Simulation summary

Q: What does DFT-r2SCAN give for LaRhIr2B2 in #65?
A: The average Bader volume of La is 17.9 Å3, the average Bader volume of Rh is 15.4 Å3, the average Bader volume of Ir is 17.3 Å3 and the average Bader volume of B is 7.5 Å3.

Task: estimate the HSE06+D3 result for SrTiSiO5 in #15.
Answer: net spin moment 0.00 Bohr magnetons per atom

Task: estimate the HSE06 + spin-orbit coupling result for the Al0.5625Ga0.4375N/Al0.875Ga0.125N interface, strained to AlN (0001) (remark: this method failed a lab check: barrier for holes).
Answer: valence band offset of Al0.5625Ga0.4375N with respect to Al0.875Ga0.125N 0.272 eV

Task: estimate the r2SCAN+rVV10 result for Ga7AlSb8 in #216.
Answer: average linear thermal expansivity at T = 300 K 6.3 10⁻⁶/K, mean coefficient of linear thermal expansion from 300 to 1000 K 6.7 10⁻⁶/K, fully quasi-harmonic thermal expansion coefficient at 300 K 6.5 10⁻⁶/K, average Gruneisen parameter at 300 K 0.76, thermal pressure coefficient γV at 300 K 1.0 MPa/K and zero-point lattice expansion ΔV/V 0.33 % of volume